ScInSn (F-43m, No. 216); PBE; unit cell volume 332.0 Å³; number of atoms in the cell 12